Calculated properties

Calculations on Ba8P3N (C222) with r2SCAN+rVV10 yield a field gradient Vzz (N) of -0.86 ×10²¹ V/m², a field gradient's asymmetry (N) of 0.23, a quadrupole coupling size (N) of 0.426 MHz and a highest NQR line (N) of 0.344 MHz.

With r2SCAN meta-GGA, we obtain for Y4TeSe2S (P2/m) a field gradient Vzz (Te) of 3.76 ×10²¹ V/m², a field gradient's asymmetry (Te) of 0.10, a field gradient Vzz (S) of -0.68 ×10²¹ V/m², a field gradient's asymmetry (S) of 0.36, a quadrupole coupling size (S) of 1.13 MHz and a highest NQR line (S) of 0.579 MHz.

Calculations on Y6Pd13Al4 (Im-3m) with r2SCAN meta-GGA yield a field gradient Vzz (Y) of 2.81 ×10²¹ V/m², a field gradient's asymmetry (Y) of 0.00, a field gradient Vzz (Al) of 3.34 ×10²¹ V/m², a field gradient's asymmetry (Al) of 0.00, a quadrupole coupling size (Al) of 11.8 MHz and a highest NQR line (Al) of 3.55 MHz.

Calculations on Rb3TiOF5 (I4mm) with r2SCAN meta-GGA yield a field gradient Vzz (Ti) of -6.96 ×10²¹ V/m², a field gradient's asymmetry (Ti) of 0.00, a quadrupole coupling size (Ti) of 41.6 MHz, a highest NQR line (Ti) of 8.91 MHz, a field gradient Vzz (O) of -3.15 ×10²¹ V/m² and a field gradient's asymmetry (O) of 0.00.